DFT results

We ran HSE06 hybrid DFT on K2Cu2GeS4 [#13] and found that its formation energy is -0.81 eV per atom. When ScCuGe [P63mc] is calculated with DFT (PBE), the formation energy is -0.66 eV per atom. When CdInS2Cl [#156] (spin polarisation off) is calculated with rev-vdW-DF2, the formation energy is -0.78 eV per atom. We ran r2SCAN meta-GGA on GdMoB2 [#62] and found that its formation energy is -0.41 eV per atom. When SrAl3 [#63] is calculated with r2SCAN meta-GGA, the formation energy is -0.26 eV per atom. When Ta3TiC4 [#123] is calculated with LDA+SOC (remark: doubtful: it includes the strain energy of another functional's geometry), the formation energy is -0.74 eV per atom. When NaZnFe2O4 [#166] is calculated with r2SCAN meta-GGA, the formation energy is -1.58 eV per atom. We ran r²SCAN+rVV10 on PdTeIBr [#2] and found that its formation energy is -0.35 eV per atom. When InGa3As4 [P-4m2] is calculated with DFT (PBEsol), the formation energy is -0.27 eV per atom. We ran r2SCAN meta-GGA on NaCl-type lithium hydride and found that its formation energy is -0.47 eV per atom. As measured, it has a formation enthalpy of -21.34 kcal/mol (298 K, reaction calorimetry with water). When MnPd3 [#194] is calculated with r2SCAN meta-GGA, the formation energy is -0.34 eV per atom. When Rb2Ni2(SeO3)3 [R3m] is calculated with r²SCAN+U, the formation energy is -1.32 eV per atom. We ran HSE06 hybrid DFT on Ba2FeO3 [P21/c] and found that its formation energy is -2.31 eV per atom. We ran DFT (PBEsol) on ScRuSb [#139] and found that its formation energy is -0.72 eV per atom. We ran RPBE on NiGa2 [#164] and found that its formation energy is -0.15 eV per atom. When Ba3Al2Si2 [Immm] is calculated with MACE-MPA-0 (machine-learned potential), the formation energy is -0.37 eV per atom. When Li4CuZnO4 [Imm2] is calculated with r2SCAN meta-GGA, the formation energy is -1.64 eV per atom. When plumbous sulfate [#164] is calculated with DFT (PBE), the formation energy is -1.34 eV per atom. In the lab, PbSO4 (anglesite, Pnma) shows a formation enthalpy of -919.94 kJ/mol (298 K). When NaLi3(NO3)4 [#155] is calculated with r2SCAN meta-GGA, the formation energy is -1.01 eV per atom. We ran r2SCAN meta-GGA on OsIrP [#216] and found that its formation energy is -0.16 eV per atom. When SrBe2N2 [#140] is calculated with r2SCAN meta-GGA, the formation energy is -1.22 eV per atom. We ran r2SCAN meta-GGA on Li2Be2SbAs [P3m1] and found that its formation energy is -0.41 eV per atom. When Ruddlesden–Popper Sr3Ti2O7 [#139] is calculated with r2SCAN meta-GGA, the formation energy is -3.40 eV per atom. We ran r2SCAN meta-GGA on CaMg(TeO3)2 [P21/c] and found that its formation energy is -1.97 eV per atom.